Computed values

| formula | symmetry | functional | average energy of the polar longitudinal-optic modes [meV] |
|---|---|---|---|
| La11Y5O24 | C2 | DFT (r2SCAN) | 66 |
| La₂CrO₆ | C2/c | DFT (r2SCAN) | 51 |
| Lu₂MgS₄ | Fd-3m | DFT (r2SCAN) | 40 |
| MgP | P4₂/mnm | DFT (r2SCAN) | 44 |
| arsenic pentasulfide (As₂S₅) | C2/c | r2SCAN+rVV10 and r2SCAN | 30 |
| Li₅NbO₅ | C2/m | DFT (r2SCAN) | 55 |
| La₂InAlO₆ | P2₁/c | DFT (r2SCAN) | 66 |
| hexagonal lanthanum bromide | - | r2SCAN+rVV10 and r2SCAN | 23 |
| AgZn2InTe4 | I-42m | r2SCAN+rVV10 and r2SCAN | 22 |
| La₂ZnO₄ | Pnma | DFT (r2SCAN) | 58 |
| CaSiN2 | I-42d | DFT (r2SCAN) | 69 |
| Cd2TeSe | R3m | r2SCAN+rVV10 and r2SCAN | 23 |
| Cd3Zn2TeSe4 | Imm2 | r2SCAN+rVV10 and r2SCAN | 26 |
| ordered Bi₂Te₁.₅Se₁.₅ | R3m | r2SCAN+rVV10 and r2SCAN | 17 |
| Ga2TeSe2 | I41md | r2SCAN+rVV10 and r2SCAN | 25 |
| Cu₂ZnSiSe₂S₂ | C2 | DFT (r2SCAN) | 34 |
| SrZn2P2 | P-3m1 | DFT (r2SCAN) | 37 |
| W₂MoTe₆ | P-6m2 | r2SCAN+rVV10 and r2SCAN | 28 |
| NaGaTe2 | I4/mcm | r2SCAN+rVV10 and r2SCAN | 19 |
| Sr₃AlP₃ | Cmce | r2SCAN+rVV10 and r2SCAN | 33 |